## N1 O5 Sc6 [C2/m, No. 12]
r2SCAN results
Sc 3d orbital occupancy per atom: 1.7
band center ε_3d − EF of occupied Sc states: -4.08 eV
O 2p orbital occupancy per atom: 5.0
band center ε_2p − EF of occupied O states: -7.24 eV
N 2p orbital occupancy per atom: 4.2
band center ε_2p − EF of occupied N states: -5.19 eV

## K2 Mo3 O12 Th1 [C2/c, No. 15]
r2SCAN results
zz component of the K electric-field-gradient tensor in its principal axis system: 2.41 ×10²¹ V/m²
K quadrupolar asymmetry parameter ηQ: 0.74
K NQCC (absolute value): 3.51 MHz
highest zero-field quadrupole resonance frequency of the K nuclei: 1.91 MHz
zz component of the Th electric-field-gradient tensor in its principal axis system: -11.6 ×10²¹ V/m²
Th quadrupolar asymmetry parameter ηQ: 0.30

## PbGeO3/LaAlO3 heterostructure, strained to PbGeO3 (001)
a dielectric-dependent hybrid+SOC results
barrier height for holes going from PbGeO3 to LaAlO3: 0.797 eV
calculated Eg(PbGeO3): 0.824 eV
calculated Eg(LaAlO3): 5.520 eV

## Cl7 Cs3 V1 [P4/mbm, No. 127]
HSE06 results
size of the largest magnetic moment inside any vanadium atomic sphere: 0.94 μ_B

## Ni2 Rh3 Th1 [P6/mmm, No. 191]
r2SCAN results
net magnetization: 0.00 μB per atom

## β-(Al0.75Ga0.25)2O3/β-(Al0.625Ga0.375)2O3 heterostructure, strained to β-(Al0.625Ga0.375)2O3 (001)
a dielectric-dependent hybrid+SOC results
barrier height for electrons going from β-(Al0.75Ga0.25)2O3 to β-(Al0.625Ga0.375)2O3: -0.184 eV
calculated Eg(β-(Al0.75Ga0.25)2O3): 6.972 eV
calculated Eg(β-(Al0.625Ga0.375)2O3): 6.701 eV

## C2 Si1 Ti2 W1 [P-6m2, No. 187]
HSE06 results
electronic density of states near the Fermi level (within about 0.4 eV): 0.294 states/eV per atom

## Ba2P2Se6 [P21/c], Sb on Se's site, site 4e at 0.33 0.52 0.26
r2SCAN+rVV10 with HSE06 band edges results
(3+/2+) CTL above the VBM: 0.31 eV
(3+/2+) CTL below the CBM: 2.82 eV
(2+/+) CTL above the VBM: 0.40 eV
(2+/+) CTL below the CBM: 2.73 eV
(+/0) CTL above the VBM: 1.00 eV
(+/0) CTL below the CBM: 2.13 eV

## Hf1 Sb1 [P63/mmc, No. 194]
r2SCAN results
zz component of the Hf electric-field-gradient tensor in its principal axis system: -27.2 ×10²¹ V/m²
Hf quadrupolar asymmetry parameter ηQ: 0.00
Hf NQCC (absolute value): 2217 MHz
highest zero-field quadrupole resonance frequency of the Hf nuclei: 475 MHz
zz component of the Sb electric-field-gradient tensor in its principal axis system: 1.95 ×10²¹ V/m²
Sb quadrupolar asymmetry parameter ηQ: 0.00

## Ba2 H7 Re1 [Cm, No. 8]
GLLB-SC results
calculated energy gap: 3.11 eV

## Ge1 Ni5 Si1 [P4/mmm, No. 123]
PBEsol results
electronic density of states near the Fermi level (within about 0.2 eV): 0.254 states/eV per atom
G_Hill: 93.14 GPa
isotropic Young's modulus in the Voigt–Reuss–Hill (VRH) scheme: 242.8 GPa
stiffness matrix element C11: 304.2 GPa
stiffness matrix element C12: 143.7 GPa
stiffness matrix element C13: 166.7 GPa

## CdPbO2 [Pmm2], at 8 GPa
LDA results
calculated Eg (direct): 1.223 eV

## Ca6 Rh1 Sr1 [C2/c, No. 15]
r2SCAN results
K0: 17 GPa

## As2 Pd4 Sn1 Sr1 [P4/mmm, No. 123]
r2SCAN results
spectral width of the indefinite-permittivity range: 0.00 eV
average interband contribution to Im(ε) in the 800–2500 nm range: 28

## As1 Mn2 Te1 [P-6m2, No. 187], double counting: fixed, bands: r2scan, kelvin: 600
r2SCAN+DMFT at 600 K with a fixed double counting results
DMFT magnetic-ion character of the band-edge states (lesser of the two edge values, 0 if there is no gap or a broad band defines it): 0.00 %
DMFT average long-lived local moment per Mn atom: 3.70 μ_B

## In2Cr3F8 [P-1]
r2SCAN+U+rVV10 results
In 5s orbital occupancy per atom: 1.6
centroid of the occupied In 5s PDOS (E_VBM = 0): -2.88 eV
In 5p orbital occupancy per atom: 0.7
centroid of the occupied In 5p PDOS (E_VBM = 0): -3.90 eV
Cr 3d orbital occupancy per atom: 4.3
centroid of the occupied Cr 3d PDOS (E_VBM = 0): -2.09 eV